Computed values

[r2SCAN+D3(BJ)] SeTe2 [P1, No. 1], (001) in-plane biaxial strain of +1%: volume = 32.3 Å3/atom
[HSE06] LiPtInO4 [Imma]: calculated bandgap energy = 3.32 eV
[r2SCAN+rVV10] C28H46Mn [P-1]: energy offset ΔE to the next same-spin valence band = 0.58 eV, energy offset to the valence-band maximum of the other spin channel = 0.71 eV
[r2SCAN+rVV10] CdSSe (Se fraction 0.114) [P6_3mc, No. 186], disordered solid solution: heat of mixing = 1.6 meV atom⁻¹, symmetric Margules parameter W = 0.032 eV per shared site, volumetric mass density = 4.90 g/cm^3, relative excess volume V^E/V_Vegard = 0.0 %
[HSE06] Cs2RbAlSb2 [Ibam]: calculated direct band gap = 1.37 eV, calculated Eg^SOC = 1.34 eV, calculated smallest same-k valence-to-conduction gap with SOC = 1.37 eV
[r2SCAN] NaZnPSe4 [I-4, No. 82]: non-SOC r2SCAN band gap = 2.30 eV
[r2SCAN] TiCo2Sn [P4/mmm], -0.5% biaxial strain in the (001) plane: strain perpendicular to the (001) plane = 0.387 %
[r2SCAN+rVV10] RhAu2Zn3 [P4/mmm, No. 123]: formation energy = -0.32 eV/atom
[r2SCAN+rVV10] Ba5Sb3H [I4/mcm]: H 1s orbital occupancy per atom = 1.6, occupied H 1s band center relative to the valence band maximum = -3.25 eV
[r2SCAN] Nb10PbSi [C2/m, No. 12]: lowest optical phonon frequency at Γ (imaginary shown as negative) = 56.38 cm-1
[r2SCAN+D3(BJ)+SOC] alpha-O [C2/m, No. 12], pressurized to 1.5 GPa: highest spin magnetic moment among all atomic sites = 0.831 Bohr magnetons, highest atom-resolved orbital moment mL in absolute value = 0.001 Bohr magnetons
[HSEsol] Rh8Sn [I4/mmm, No. 139], (0 0 1) face, d_slab = 7.7 Å: calculated bandgap energy = 0.00 eV